First-principles data

LiSi2N3 in Cmc21; DFT (r2SCAN); main component Vzz of the EFG tensor at Li -0.125 ×10²¹ V/m²; asymmetry parameter η of the Li EFG tensor 0.98; unsigned quadrupole coupling constant (QCC) of Li 0.121 MHz; highest zero-field quadrupole resonance frequency of the Li nuclei 0.070 MHz; main component Vzz of the EFG tensor at Si -3.25 ×10²¹ V/m²; asymmetry parameter η of the Si EFG tensor 0.11
Cu2C5NH4SBr in Pc; DFT (r2SCAN); main component Vzz of the EFG tensor at N -6.06 ×10²¹ V/m²; asymmetry parameter η of the N EFG tensor 0.06; unsigned quadrupole coupling constant (QCC) of N 3.00 MHz; highest zero-field quadrupole resonance frequency of the N nuclei 2.29 MHz; main component Vzz of the EFG tensor at S 17.0 ×10²¹ V/m²; asymmetry parameter η of the S EFG tensor 0.39
TiTaIrPt in I-4m2; DFT (r2SCAN); main component Vzz of the EFG tensor at Ti 1.40 ×10²¹ V/m²; asymmetry parameter η of the Ti EFG tensor 0.01; unsigned quadrupole coupling constant (QCC) of Ti 8.36 MHz; highest zero-field quadrupole resonance frequency of the Ti nuclei 1.79 MHz
Co5Cr in Cm; DFT (r2SCAN); main component Vzz of the EFG tensor at Cr -0.59 ×10²¹ V/m²; asymmetry parameter η of the Cr EFG tensor 0.04; unsigned quadrupole coupling constant (QCC) of Cr 2.15 MHz; highest zero-field quadrupole resonance frequency of the Cr nuclei 1.08 MHz
Cs2KCu3P2 in R-3m; r2SCAN+rVV10; main component Vzz of the EFG tensor at Cs 2.56 ×10²¹ V/m²; asymmetry parameter η of the Cs EFG tensor 0.00; unsigned quadrupole coupling constant (QCC) of Cs 0.212 MHz; highest zero-field quadrupole resonance frequency of the Cs nuclei 0.046 MHz; main component Vzz of the EFG tensor at K -1.89 ×10²¹ V/m²; asymmetry parameter η of the K EFG tensor 0.00
Sr2Sb in I4/mmm; r2SCAN+rVV10; main component Vzz of the EFG tensor at Sb -3.47 ×10²¹ V/m²; asymmetry parameter η of the Sb EFG tensor 0.00; unsigned quadrupole coupling constant (QCC) of Sb 45.6 MHz; highest zero-field quadrupole resonance frequency of the Sb nuclei 13.7 MHz
Ga4Rh2RuY in R-3m; DFT (r2SCAN); main component Vzz of the EFG tensor at Y 0.86 ×10²¹ V/m²; asymmetry parameter η of the Y EFG tensor 0.00; main component Vzz of the EFG tensor at Ru -2.44 ×10²¹ V/m²; asymmetry parameter η of the Ru EFG tensor 0.00; unsigned quadrupole coupling constant (QCC) of Ru 27.2 MHz; highest zero-field quadrupole resonance frequency of the Ru nuclei 8.15 MHz
RhCa2NaO4 in Cmmm; DFT (r2SCAN); main component Vzz of the EFG tensor at Na 0.65 ×10²¹ V/m²; asymmetry parameter η of the Na EFG tensor 0.68; unsigned quadrupole coupling constant (QCC) of Na 1.62 MHz; highest zero-field quadrupole resonance frequency of the Na nuclei 0.872 MHz; main component Vzz of the EFG tensor at Ca -2.81 ×10²¹ V/m²; asymmetry parameter η of the Ca EFG tensor 0.87
GaPO4 in P21; DFT (r2SCAN); main component Vzz of the EFG tensor at Ga -1.12 ×10²¹ V/m²; asymmetry parameter η of the Ga EFG tensor 0.99; unsigned quadrupole coupling constant (QCC) of Ga 4.63 MHz; highest zero-field quadrupole resonance frequency of the Ga nuclei 2.67 MHz; main component Vzz of the EFG tensor at P 0.38 ×10²¹ V/m²; asymmetry parameter η of the P EFG tensor 0.21
V4GeC2 in R-3m; DFT (r2SCAN); main component Vzz of the EFG tensor at Ge -20.3 ×10²¹ V/m²; asymmetry parameter η of the Ge EFG tensor 0.00; unsigned quadrupole coupling constant (QCC) of Ge 96.4 MHz; highest zero-field quadrupole resonance frequency of the Ge nuclei 16.1 MHz; main component Vzz of the EFG tensor at C 0.07 ×10²¹ V/m²; asymmetry parameter η of the C EFG tensor 0.00
TiNa3Cl6 in P21/c; r2SCAN+U; main component Vzz of the EFG tensor at Ti 9.14 ×10²¹ V/m²; asymmetry parameter η of the Ti EFG tensor 0.04; unsigned quadrupole coupling constant (QCC) of Ti 54.6 MHz; highest zero-field quadrupole resonance frequency of the Ti nuclei 11.7 MHz
Zn2RuMg8 in C2/m; DFT (r2SCAN); main component Vzz of the EFG tensor at Ru -2.46 ×10²¹ V/m²; asymmetry parameter η of the Ru EFG tensor 0.40; unsigned quadrupole coupling constant (QCC) of Ru 27.3 MHz; highest zero-field quadrupole resonance frequency of the Ru nuclei 7.96 MHz; main component Vzz of the EFG tensor at Zn 3.11 ×10²¹ V/m²; asymmetry parameter η of the Zn EFG tensor 0.48
Al3Pt4Ti in Pmma; DFT (r2SCAN); main component Vzz of the EFG tensor at Ti 1.40 ×10²¹ V/m²; asymmetry parameter η of the Ti EFG tensor 0.35; unsigned quadrupole coupling constant (QCC) of Ti 8.34 MHz; highest zero-field quadrupole resonance frequency of the Ti nuclei 1.76 MHz
Fe2CaSi2B in P4/mmm; DFT (r2SCAN); main component Vzz of the EFG tensor at Si 1.84 ×10²¹ V/m²; asymmetry parameter η of the Si EFG tensor 0.00; main component Vzz of the EFG tensor at B 1.69 ×10²¹ V/m²; asymmetry parameter η of the B EFG tensor 0.00; unsigned quadrupole coupling constant (QCC) of B 1.66 MHz; highest zero-field quadrupole resonance frequency of the B nuclei 0.828 MHz
RhZr6Sb2 in P-62m; DFT (r2SCAN); main component Vzz of the EFG tensor at Rh 19.2 ×10²¹ V/m²; asymmetry parameter η of the Rh EFG tensor 0.00; main component Vzz of the EFG tensor at Sb 0.70 ×10²¹ V/m²; asymmetry parameter η of the Sb EFG tensor 0.00; unsigned quadrupole coupling constant (QCC) of Sb 9.18 MHz; highest zero-field quadrupole resonance frequency of the Sb nuclei 2.75 MHz
AuAgBaSb2 in P4/nmm; r2SCAN+rVV10; main component Vzz of the EFG tensor at Ba 3.33 ×10²¹ V/m²; asymmetry parameter η of the Ba EFG tensor 0.00; unsigned quadrupole coupling constant (QCC) of Ba 19.0 MHz; highest zero-field quadrupole resonance frequency of the Ba nuclei 9.50 MHz; main component Vzz of the EFG tensor at Ag -1.39 ×10²¹ V/m²; asymmetry parameter η of the Ag EFG tensor 0.01
NpPrO2I2 in P4mm; r2SCAN+rVV10; main component Vzz of the EFG tensor at O 0.87 ×10²¹ V/m²; asymmetry parameter η of the O EFG tensor 0.11; unsigned quadrupole coupling constant (QCC) of O 0.536 MHz; highest zero-field quadrupole resonance frequency of the O nuclei 0.160 MHz
Au4AgCa2Si3 in P-4m2; DFT (r2SCAN); main component Vzz of the EFG tensor at Ca 0.78 ×10²¹ V/m²; asymmetry parameter η of the Ca EFG tensor 0.27; unsigned quadrupole coupling constant (QCC) of Ca 0.765 MHz; highest zero-field quadrupole resonance frequency of the Ca nuclei 0.163 MHz; main component Vzz of the EFG tensor at Ag 5.94 ×10²¹ V/m²; asymmetry parameter η of the Ag EFG tensor 0.00
Na2CdPO4F in Pnma; DFT (r2SCAN); main component Vzz of the EFG tensor at P 0.61 ×10²¹ V/m²; asymmetry parameter η of the P EFG tensor 0.09; main component Vzz of the EFG tensor at F 5.84 ×10²¹ V/m²; asymmetry parameter η of the F EFG tensor 0.31
CoRh2Pt6 in Fmmm; DFT (r2SCAN); main component Vzz of the EFG tensor at Co -4.13 ×10²¹ V/m²; asymmetry parameter η of the Co EFG tensor 0.30; unsigned quadrupole coupling constant (QCC) of Co 42.0 MHz; highest zero-field quadrupole resonance frequency of the Co nuclei 8.91 MHz; main component Vzz of the EFG tensor at Rh -1.95 ×10²¹ V/m²; asymmetry parameter η of the Rh EFG tensor 0.35
PdAs2O6 in P-31m; DFT (r2SCAN); main component Vzz of the EFG tensor at As 2.28 ×10²¹ V/m²; asymmetry parameter η of the As EFG tensor 0.00; unsigned quadrupole coupling constant (QCC) of As 17.1 MHz; highest zero-field quadrupole resonance frequency of the As nuclei 8.57 MHz; main component Vzz of the EFG tensor at O -13.7 ×10²¹ V/m²; asymmetry parameter η of the O EFG tensor 0.41
Ga2TlF9 in P321; DFT (r2SCAN); main component Vzz of the EFG tensor at Tl -13.0 ×10²¹ V/m²; asymmetry parameter η of the Tl EFG tensor 0.00; main component Vzz of the EFG tensor at Ga -0.61 ×10²¹ V/m²; asymmetry parameter η of the Ga EFG tensor 0.00; unsigned quadrupole coupling constant (QCC) of Ga 2.54 MHz; highest zero-field quadrupole resonance frequency of the Ga nuclei 1.27 MHz
AgLi4Cl6 in Cc; DFT (r2SCAN); main component Vzz of the EFG tensor at Ag -8.76 ×10²¹ V/m²; asymmetry parameter η of the Ag EFG tensor 0.09
LiScIn2Cl6 in Fm-3m; r2SCAN+rVV10; main component Vzz of the EFG tensor at Li 0.00 ×10²¹ V/m²; main component Vzz of the EFG tensor at Sc 0.00 ×10²¹ V/m²; main component Vzz of the EFG tensor at In 0.00 ×10²¹ V/m²; main component Vzz of the EFG tensor at Cl 4.38 ×10²¹ V/m²; asymmetry parameter η of the Cl EFG tensor 0.00; unsigned quadrupole coupling constant (QCC) of Cl 8.65 MHz
PtSr2Ba2 in P4/mmm; DFT (r2SCAN); main component Vzz of the EFG tensor at Ba -8.90 ×10²¹ V/m²; asymmetry parameter η of the Ba EFG tensor 0.12; unsigned quadrupole coupling constant (QCC) of Ba 50.8 MHz; highest zero-field quadrupole resonance frequency of the Ba nuclei 25.5 MHz
Ni in I4/mmm; DFT (r2SCAN); main component Vzz of the EFG tensor at Ni 2.30 ×10²¹ V/m²; asymmetry parameter η of the Ni EFG tensor 0.00; unsigned quadrupole coupling constant (QCC) of Ni 9.01 MHz; highest zero-field quadrupole resonance frequency of the Ni nuclei 4.51 MHz
Ti4C2ON in R-3m; DFT (r2SCAN); main component Vzz of the EFG tensor at N -0.23 ×10²¹ V/m²; asymmetry parameter η of the N EFG tensor 0.00; unsigned quadrupole coupling constant (QCC) of N 0.112 MHz; highest zero-field quadrupole resonance frequency of the N nuclei 0.084 MHz
Sn6Ti10Si in P-31m; DFT (r2SCAN); main component Vzz of the EFG tensor at Sn 11.3 ×10²¹ V/m²; asymmetry parameter η of the Sn EFG tensor 0.88; main component Vzz of the EFG tensor at Si -1.11 ×10²¹ V/m²; asymmetry parameter η of the Si EFG tensor 0.00
Rb2Pu3TiO12 in R-3; r2SCAN+U; main component Vzz of the EFG tensor at Rb 0.16 ×10²¹ V/m²; asymmetry parameter η of the Rb EFG tensor 0.00; unsigned quadrupole coupling constant (QCC) of Rb 0.517 MHz; highest zero-field quadrupole resonance frequency of the Rb nuclei 0.258 MHz; main component Vzz of the EFG tensor at Ti 0.77 ×10²¹ V/m²; asymmetry parameter η of the Ti EFG tensor 0.00
TiFeRbS3 in Cmcm; DFT (r2SCAN); main component Vzz of the EFG tensor at Rb 4.83 ×10²¹ V/m²; asymmetry parameter η of the Rb EFG tensor 0.79; unsigned quadrupole coupling constant (QCC) of Rb 15.6 MHz; highest zero-field quadrupole resonance frequency of the Rb nuclei 8.57 MHz; main component Vzz of the EFG tensor at Fe 3.58 ×10²¹ V/m²; asymmetry parameter η of the Fe EFG tensor 0.93
CrIn2ZnF6 in I4/mmm; r2SCAN+U; main component Vzz of the EFG tensor at Zn -4.55 ×10²¹ V/m²; asymmetry parameter η of the Zn EFG tensor 0.00; unsigned quadrupole coupling constant (QCC) of Zn 13.4 MHz; highest zero-field quadrupole resonance frequency of the Zn nuclei 4.03 MHz; main component Vzz of the EFG tensor at In 1.41 ×10²¹ V/m²; asymmetry parameter η of the In EFG tensor 0.00
Ir7Mg4P6 in Im-3m; DFT (r2SCAN); main component Vzz of the EFG tensor at Mg 3.44 ×10²¹ V/m²; asymmetry parameter η of the Mg EFG tensor 0.00; unsigned quadrupole coupling constant (QCC) of Mg 16.5 MHz; highest zero-field quadrupole resonance frequency of the Mg nuclei 4.96 MHz; main component Vzz of the EFG tensor at P -0.36 ×10²¹ V/m²; asymmetry parameter η of the P EFG tensor 0.00